Simulation summary

MoTe2 grown at 800 °C (anion share 0.8) with Nb at a doping level of 10^19.5 cm⁻³ | Our DFT code (r²SCAN) | decimal logarithm of the hole number density per cubic centimetre: 19.28 | acceptor level measured from the valence-band edge: 0.0649 eV | dopant supersaturation: -0.513 eV
InP grown at 800 °C (anion share 0.55) with Zn at a doping level of 10^17.1 cm⁻³ | Our DFT code (r²SCAN) | decimal logarithm of the hole number density per cubic centimetre: 17.08 | acceptor level measured from the valence-band edge: 0.0331 eV | log₁₀ solid solubility (cm⁻³): 19.46 | dopant supersaturation: -0.823 eV
Si, doped with 10^18.8 cm⁻³ Ga, grown at 600 °C | VASP (PBEsol with hybrid band edges) | decimal logarithm of the hole number density per cubic centimetre: 18.71 | log10 of the compensating charge density in e/cm³: 12.37 | dopant supersaturation: 0.0895 eV
SnO, doped with 10^19.15 cm⁻³ Li, grown at 540 °C with anion share 1 | VASP (PBEsol) | decimal logarithm of the hole number density per cubic centimetre: 19.43 | acceptor level measured from the valence-band edge: 0.0606 eV | dopant supersaturation: -0.0703 eV
crystal of Cu2O with nitrogen doping of 10^15.8 per cm³, thermally annealed at 775 °C following 1100 °C growth at anion share 1 under hydrogen at 10^−2 bar | VASP (PBEsol) (remark: hydrogen from H2 or its compound with the anion, whichever gives it the lower chemical potential) | decimal logarithm of the hole number density per cubic centimetre: 20.81 | log₁₀ solid solubility (cm⁻³): 16.62 | dopant supersaturation: -0.223 eV
GaAs grown at 795 °C (anion share 0.6) with Zn at a doping level of 10^16.8 cm⁻³ | VASP (PBEsol with hybrid band edges) | decimal logarithm of the hole number density per cubic centimetre: 16.78 | log₁₀ solid solubility (cm⁻³): 20.06 | dopant supersaturation: -1.36 eV
Ge, doped with 10^20.17 cm⁻³ Ga, grown at 900 °C | HSE (25% exact exchange in Si, 33% in Ge) defect energies in mass action | decimal logarithm of the hole number density per cubic centimetre: 20.17 | log₁₀ solid solubility (cm⁻³): 20.72 | dopant supersaturation: -0.412 eV
crystal of GaAs with zinc doping of 10^19 per cm³, thermally annealed at 450 °C following 850 °C growth at anion share 1 under hydrogen at 10^−1 bar | Our DFT code (r²SCAN) | decimal logarithm of the hole number density per cubic centimetre: 19.00 | acceptor level measured from the valence-band edge: 0.0222 eV | log₁₀ solid solubility (cm⁻³): 20.29 | dopant supersaturation: -0.620 eV
GaAs–GaP alloy (21% GaP) with germanium and tellurium doping levels of 10^20.2 and 10^18.8 cm⁻³, respectively, grown at 1000 °C (anion share 0, hydrogen pressure 10^−1 bar) and post-annealed at 475 °C | HSE (33% exact exchange) defect energies in mass action | decimal logarithm of the hole number density per cubic centimetre: 19.11 | log₁₀ solid solubility (cm⁻³): 20.08 | dopant supersaturation: 0.0425 eV
SnSe grown at 550 °C (anion share 1) with Na at a doping level of 10^20.2 cm⁻³ | VASP (PBEsol with hybrid band edges) | decimal logarithm of the hole number density per cubic centimetre: 20.20 | log₁₀ solid solubility (cm⁻³): 20.16 | dopant supersaturation: 0.0153 eV
WS2, doped with 10^20.1 cm⁻³ Nb, grown at 1100 °C with anion share 0.8 | HSE06 defect energies with mass action | decimal logarithm of the hole number density per cubic centimetre: 19.19 | dopant supersaturation: -0.519 eV
CuI–30% CuBr solid solution with 10^15 cm⁻³ Li doping, grown at 200 °C (anion share 0.8) | VASP (PBEsol with hybrid band edges) | decimal logarithm of the hole number density per cubic centimetre: 18.26 | acceptor level measured from the valence-band edge: 0.176 eV | log10 of the compensating charge density in e/cm³: 17.08